monoclinic intermetallic Fe9CoPt2 (space group C2/m) / SevenNet-l3i5 (machine-learned potential) / unit cell volume (24 atoms): 304.8 Å³
rhombohedral NdDyTe2 (neodymium dysprosium telluride) (space group R3m) / r2SCAN+rVV10 / unit cell volume (hexagonal axes): 362.8 Å³ / number of atoms in the cell: 12
monoclinic BaNiHfS3 (barium nickel hafnium sulfide) (space group P2_1/m) / r2SCAN / unit cell volume: 256.8 Å³ / number of formula units Z: 2
tetragonal AuN2Sb (space group I-42d) / r2SCAN / unit cell volume (16 atoms): 248.6 Å³ / volume per atom: 15.54 Å³
cubic intermetallic TiIrZnAl (space group F-43m) / BLYP / unit cell volume: 243.7 Å³ / number of formula units Z: 4
monoclinic intermetallic CaCu2Sn2 (space group C2/m) / r2SCAN / unit cell volume: 211.2 Å³ / number of formula units Z: 2 / volume per atom: 21.12 Å³
ZrTa3Ge2 (space group Fmm2) / SOGGA / unit cell volume (24 atoms): 408.4 Å³
triclinic barium metasilicate (space group P-1) / r2SCAN / unit cell volume: 486.9 Å³ / number of formula units Z: 6 / volume per atom: 16.23 Å³
cubic intermetallic Ca2PdPt (space group Fm-3m) / revTPSS / unit cell volume: 332.0 Å³ / number of atoms in the cell: 16
cubic intermetallic Fe3Rh (space group Fm-3m) / PBE / unit cell volume: 203.8 Å³ / number of formula units Z: 4
cubic Zr3SnO8 (zirconium tin oxide) (space group P-43m) / r2SCAN / unit cell volume (Z = 1): 134.9 Å³
tetragonal intermetallic La2YGa (space group P4/mmm) / r2SCAN+rVV10 / unit cell volume (Z = 1): 112.9 Å³
KH3 (space group Cmcm) / PBE / unit cell volume (Z = 4): 235.2 Å³ / volume per atom: 14.70 Å³
orthorhombic lithium disilicate (space group Ccc2) / PBEsol / unit cell volume: 409.7 Å³ / number of formula units Z: 4
AgBiSbI (space group R3m) / LDA / unit cell volume (hexagonal axes, Z = 3): 352.8 Å³
orthorhombic BaPbZr2O6 (barium lead zirconium oxide) (space group Amm2) / PBE / unit cell volume (Z = 2): 302.1 Å³ / volume per atom: 15.11 Å³
ZrTiAg2Cu2In2 (space group P-4m2) / r2SCAN+SOC / unit cell volume: 137.5 Å³ / number of formula units Z: 1 / volume per atom: 17.18 Å³
NaBO2 (space group P21/c) / r2SCAN / unit cell volume (Z = 4): 202.9 Å³ / volume per atom: 12.68 Å³
orthorhombic Pt5IrGe3 (platinum iridium germanide) (space group Amm2) / PET-OMat-S (machine-learned potential) / unit cell volume: 284.5 Å³ / number of formula units Z: 2
Ga2Sb2Te5 (space group R3m) / r2SCAN+rVV10 / unit cell volume (hexagonal axes, 27 atoms): 865.6 Å³
orthorhombic zinc silicon nitride / r2SCAN / unit cell volume: 164.7 Å³ / number of atoms in the cell: 16 / volume per atom: 10.29 Å³
Fe4PtNi3 (space group R3m) / PBEsol / unit cell volume (hexagonal axes, 24 atoms): 280.5 Å³
monoclinic As4Nb3O4Ta (space group Cm) / MACE-MPA-0 (machine-learned potential) / unit cell volume (24 atoms): 501.6 Å³
tetragonal intermetallic LuPb (space group I4_1/amd) / PBEsol / unit cell volume (Z = 4): 205.9 Å³ / volume per atom: 25.74 Å³